DFT results

Sc₆Sb₂As₃Te [C2/m] | r2SCAN | free-carrier plasma frequency: 3.02 eV | RMS Fermi velocity: 5.80 ×10⁵ m/s | ρλ: 32.0 ×10⁻¹⁶ Ω m² | lowest Drude plasma frequency: 2.73 eV | largest intraband plasma frequency: 3.23 eV | product of bulk resistivity and mean free path (ρ0λ) along the optimal axis: 28.1 ×10⁻¹⁶ Ω m²
BaCa₂ [Fd3̄m] | r2SCAN | free-carrier plasma frequency: 1.25 eV | RMS Fermi velocity: 1.76 ×10⁵ m/s | ρλ: 60.8 ×10⁻¹⁶ Ω m²
La₄Sb₂Te [I4̄2d] | r2SCAN+rVV10 | free-carrier plasma frequency: 1.85 eV | RMS Fermi velocity: 2.05 ×10⁵ m/s | ρλ: 30.8 ×10⁻¹⁶ Ω m² | lowest Drude plasma frequency: 1.80 eV | largest intraband plasma frequency: 1.93 eV | product of bulk resistivity and mean free path (ρ0λ) along the optimal axis: 28.6 ×10⁻¹⁶ Ω m²
Ta₂Be [I4/mcm] | r2SCAN | free-carrier plasma frequency: 4.19 eV | RMS Fermi velocity: 4.17 ×10⁵ m/s | ρλ: 12.3 ×10⁻¹⁶ Ω m² | lowest Drude plasma frequency: 3.83 eV | largest intraband plasma frequency: 4.82 eV | product of bulk resistivity and mean free path (ρ0λ) along the optimal axis: 9.32 ×10⁻¹⁶ Ω m²
CaNiTi(PO₄)₃ [R3c] | r2SCAN+U | free-carrier plasma frequency: 0.97 eV | RMS Fermi velocity: 2.53 ×10⁵ m/s | ρλ: 142 ×10⁻¹⁶ Ω m² | lowest Drude plasma frequency: 0.89 eV | largest intraband plasma frequency: 1.11 eV | product of bulk resistivity and mean free path (ρ0λ) along the optimal axis: 116 ×10⁻¹⁶ Ω m²
HfRuIr2 [P4/mmm] | r2SCAN | free-carrier plasma frequency: 6.72 eV | RMS Fermi velocity: 5.13 ×10⁵ m/s | ρλ: 6.19 ×10⁻¹⁶ Ω m² | lowest Drude plasma frequency: 6.66 eV | largest intraband plasma frequency: 6.75 eV | product of bulk resistivity and mean free path (ρ0λ) along the optimal axis: 6.08 ×10⁻¹⁶ Ω m²
La₂Ru₂Sn [C2/c] | r2SCAN | free-carrier plasma frequency: 1.95 eV | RMS Fermi velocity: 3.27 ×10⁵ m/s | ρλ: 44.5 ×10⁻¹⁶ Ω m² | lowest Drude plasma frequency: 1.46 eV | largest intraband plasma frequency: 2.32 eV | product of bulk resistivity and mean free path (ρ0λ) along the optimal axis: 31.9 ×10⁻¹⁶ Ω m²
Ca₅Mg₂In [Pbam] | r2SCAN | free-carrier plasma frequency: 2.77 eV | RMS Fermi velocity: 3.55 ×10⁵ m/s | ρλ: 24.8 ×10⁻¹⁶ Ω m² | lowest Drude plasma frequency: 2.58 eV | largest intraband plasma frequency: 2.90 eV | product of bulk resistivity and mean free path (ρ0λ) along the optimal axis: 22.2 ×10⁻¹⁶ Ω m²
V₄NiPt₅ [P4/mmm] | r2SCAN | free-carrier plasma frequency: 4.01 eV | RMS Fermi velocity: 3.45 ×10⁵ m/s | ρλ: 11.6 ×10⁻¹⁶ Ω m² | lowest Drude plasma frequency: 2.84 eV | largest intraband plasma frequency: 4.48 eV | product of bulk resistivity and mean free path (ρ0λ) along the optimal axis: 9.33 ×10⁻¹⁶ Ω m²
Pd6ZnIn3 [P21/m] | r2SCAN | free-carrier plasma frequency: 5.20 eV | RMS Fermi velocity: 7.15 ×10⁵ m/s | ρλ: 14.0 ×10⁻¹⁶ Ω m² | lowest Drude plasma frequency: 4.34 eV | largest intraband plasma frequency: 6.17 eV | product of bulk resistivity and mean free path (ρ0λ) along the optimal axis: 10.1 ×10⁻¹⁶ Ω m²
WRhIr₂ [Ama2] | r2SCAN | free-carrier plasma frequency: 4.55 eV | RMS Fermi velocity: 4.41 ×10⁵ m/s | ρλ: 11.4 ×10⁻¹⁶ Ω m² | lowest Drude plasma frequency: 4.39 eV | largest intraband plasma frequency: 4.70 eV | product of bulk resistivity and mean free path (ρ0λ) along the optimal axis: 10.9 ×10⁻¹⁶ Ω m²
YNi₆Pt₆ [Immm] | r2SCAN | free-carrier plasma frequency: 3.74 eV | RMS Fermi velocity: 3.28 ×10⁵ m/s | ρλ: 14.8 ×10⁻¹⁶ Ω m² | lowest Drude plasma frequency: 3.08 eV | largest intraband plasma frequency: 4.26 eV | product of bulk resistivity and mean free path (ρ0λ) along the optimal axis: 10.6 ×10⁻¹⁶ Ω m²
LaCuIn₆ [P4/mmm] | r2SCAN | free-carrier plasma frequency: 4.16 eV | RMS Fermi velocity: 7.56 ×10⁵ m/s | ρλ: 23.2 ×10⁻¹⁶ Ω m² | lowest Drude plasma frequency: 3.37 eV | largest intraband plasma frequency: 4.51 eV | product of bulk resistivity and mean free path (ρ0λ) along the optimal axis: 20.3 ×10⁻¹⁶ Ω m²
RbScInTe₃ [P2₁/m] | r2SCAN+rVV10 | free-carrier plasma frequency: 1.63 eV | RMS Fermi velocity: 3.18 ×10⁵ m/s | ρλ: 62.6 ×10⁻¹⁶ Ω m² | lowest Drude plasma frequency: 0.48 eV | largest intraband plasma frequency: 2.36 eV | product of bulk resistivity and mean free path (ρ0λ) along the optimal axis: 31.3 ×10⁻¹⁶ Ω m²
Hf₂Ti₄In₂C [Immm] | r2SCAN | free-carrier plasma frequency: 2.08 eV | RMS Fermi velocity: 2.21 ×10⁵ m/s | ρλ: 26.0 ×10⁻¹⁶ Ω m² | lowest Drude plasma frequency: 1.42 eV | largest intraband plasma frequency: 2.78 eV | product of bulk resistivity and mean free path (ρ0λ) along the optimal axis: 14.5 ×10⁻¹⁶ Ω m²
MnRh2Zn [P4/mmm] | r2SCAN | free-carrier plasma frequency: 3.36 eV | RMS Fermi velocity: 3.24 ×10⁵ m/s | ρλ: 15.7 ×10⁻¹⁶ Ω m² | lowest Drude plasma frequency: 3.34 eV | largest intraband plasma frequency: 3.41 eV | product of bulk resistivity and mean free path (ρ0λ) along the optimal axis: 15.6 ×10⁻¹⁶ Ω m²
Rh₃SnB [I4/mcm] | r2SCAN | free-carrier plasma frequency: 2.18 eV | RMS Fermi velocity: 3.21 ×10⁵ m/s | ρλ: 35.5 ×10⁻¹⁶ Ω m² | lowest Drude plasma frequency: 1.68 eV | largest intraband plasma frequency: 2.39 eV | product of bulk resistivity and mean free path (ρ0λ) along the optimal axis: 30.6 ×10⁻¹⁶ Ω m²
Ca6ZnIn3 [P21/m] | r2SCAN | free-carrier plasma frequency: 1.57 eV | RMS Fermi velocity: 2.88 ×10⁵ m/s | ρλ: 60.2 ×10⁻¹⁶ Ω m² | lowest Drude plasma frequency: 1.19 eV | largest intraband plasma frequency: 1.96 eV | product of bulk resistivity and mean free path (ρ0λ) along the optimal axis: 38.6 ×10⁻¹⁶ Ω m²
Ba₂Pd₅Au₁₂ [R3̄m] | r2SCAN | free-carrier plasma frequency: 3.77 eV | RMS Fermi velocity: 6.09 ×10⁵ m/s | ρλ: 22.3 ×10⁻¹⁶ Ω m² | lowest Drude plasma frequency: 3.40 eV | largest intraband plasma frequency: 4.42 eV | product of bulk resistivity and mean free path (ρ0λ) along the optimal axis: 16.8 ×10⁻¹⁶ Ω m²
YScAl₂ [P4/mmm] | r2SCAN | free-carrier plasma frequency: 3.67 eV | RMS Fermi velocity: 5.32 ×10⁵ m/s | ρλ: 20.5 ×10⁻¹⁶ Ω m²
W₃Mo₄Cr [P4/mmm] | r2SCAN | free-carrier plasma frequency: 6.22 eV | RMS Fermi velocity: 6.51 ×10⁵ m/s | ρλ: 8.92 ×10⁻¹⁶ Ω m² | lowest Drude plasma frequency: 5.85 eV | largest intraband plasma frequency: 6.39 eV | product of bulk resistivity and mean free path (ρ0λ) along the optimal axis: 8.51 ×10⁻¹⁶ Ω m²
NbIn [I4/mmm] | r2SCAN | free-carrier plasma frequency: 3.45 eV | RMS Fermi velocity: 3.47 ×10⁵ m/s | ρλ: 17.5 ×10⁻¹⁶ Ω m² | lowest Drude plasma frequency: 2.77 eV | largest intraband plasma frequency: 4.53 eV | product of bulk resistivity and mean free path (ρ0λ) along the optimal axis: 10.3 ×10⁻¹⁶ Ω m²
SrCo₄As₁₂ [Im3̄] | r2SCAN | free-carrier plasma frequency: 2.42 eV | RMS Fermi velocity: 3.32 ×10⁵ m/s | ρλ: 29.8 ×10⁻¹⁶ Ω m² | spin polarization of the current: 100 %
YNiPdGe₂ [I4̄m2] | r2SCAN | free-carrier plasma frequency: 5.07 eV | RMS Fermi velocity: 5.29 ×10⁵ m/s | ρλ: 11.1 ×10⁻¹⁶ Ω m² | lowest Drude plasma frequency: 4.39 eV | largest intraband plasma frequency: 6.21 eV | product of bulk resistivity and mean free path (ρ0λ) along the optimal axis: 8.06 ×10⁻¹⁶ Ω m²